DFT results

PuICl (P3m1) was studied in r2SCAN+rVV10, where its nearest-neighbour bond length d(Pu–Cl) equals 2.83 Å and its nearest-neighbour bond length d(Pu–I) equals 3.15 Å.
Within DFT (r2SCAN), beta-palladium hydride is found to have a nearest-neighbour bond length d(Pd–H) of 2.05 Å.
Within DFT (r2SCAN), Cd2OS (Cm) is found to have a nearest-neighbour bond length d(Cd–O) of 2.18 Å and a nearest-neighbour bond length d(Cd–S) of 2.52 Å.
BaLaMg6 (Amm2) was studied in DFT (r2SCAN), where its nearest-neighbour spacing d(Mg–Mg) equals 3.10 Å, its nearest-neighbour bond length d(La–Mg) equals 3.43 Å and its nearest-neighbour bond length d(Ba–Mg) equals 3.54 Å.
La4CoSn8 (Pmm2) was studied in DFT (r2SCAN), where its nearest-neighbour bond length d(Co–Sn) equals 2.54 Å, its nearest-neighbour spacing d(Sn–Sn) equals 2.91 Å and its nearest-neighbour bond length d(La–Sn) equals 3.32 Å.
Within DFT (r2SCAN), TiTa2Si6 (C222) is found to have a nearest-neighbour spacing d(Si–Si) of 2.54 Å, a nearest-neighbour bond length d(Ti–Si) of 2.57 Å and a nearest-neighbour bond length d(Ta–Si) of 2.61 Å.
Nb3CrGa2C2 (P3m1) was studied in DFT (r2SCAN), where its nearest-neighbour bond length d(Cr–C) equals 2.02 Å, its nearest-neighbour bond length d(Nb–C) equals 2.17 Å, its nearest-neighbour bond length d(Cr–Ga) equals 2.74 Å and its nearest-neighbour bond length d(Nb–Ga) equals 2.82 Å.
CsMnPuS3 (Cmcm) was studied in r2SCAN+rVV10, where its nearest-neighbour bond length d(Mn–S) equals 2.36 Å, its nearest-neighbour bond length d(Pu–S) equals 2.79 Å and its nearest-neighbour bond length d(Cs–S) equals 3.53 Å.
Within DFT (r2SCAN), BaFeZnGa2 (P4/mmm) is found to have a nearest-neighbour bond length d(Fe–Ga) of 2.36 Å, a nearest-neighbour bond length d(Fe–Zn) of 2.44 Å and a nearest-neighbour bond length d(Ba–Zn) of 3.33 Å.
K2InNpBr6 (P21/c) was studied in r2SCAN+U, where its nearest-neighbour bond length d(Np–Br) equals 2.90 Å, its nearest-neighbour bond length d(In–Br) equals 3.23 Å and its nearest-neighbour bond length d(K–Br) equals 3.30 Å.
Ba2La2CoW2O12 (R-3m) was studied in r2SCAN+U, where its nearest-neighbour bond length d(W–O) equals 1.85 Å, its nearest-neighbour bond length d(Co–O) equals 2.05 Å, its nearest-neighbour bond length d(La–O) equals 2.62 Å and its nearest-neighbour bond length d(Ba–O) equals 2.80 Å.
Eu2TeF2 (I4/mmm) was studied in DFT (r2SCAN), where its nearest-neighbour bond length d(Eu–F) equals 2.49 Å and its nearest-neighbour bond length d(Eu–Te) equals 3.46 Å.
TiCo4Ga3 (I4/mmm) was studied in DFT (r2SCAN), where its nearest-neighbour bond length d(Co–Ga) equals 2.48 Å and its nearest-neighbour bond length d(Ti–Co) equals 2.51 Å.
Within DFT (r2SCAN), Ag2PO3F (silver monofluorophosphate) (C2/c) is found to have a nearest-neighbour bond length d(P–O) of 1.52 Å, a nearest-neighbour bond length d(P–F) of 1.59 Å and a nearest-neighbour bond length d(Ag–O) of 2.36 Å.
Dy3Ga5O12 (Ia-3d) was studied in DFT (r2SCAN), where its nearest-neighbour bond length d(Ga–O) equals 1.84 Å and its nearest-neighbour bond length d(Dy–O) equals 2.34 Å.
Within DFT (r2SCAN), Ti5NbRu4 (P4/mmm) is found to have a nearest-neighbour bond length d(Ti–Ru) of 2.64 Å and a nearest-neighbour bond length d(Ti–Nb) of 2.85 Å.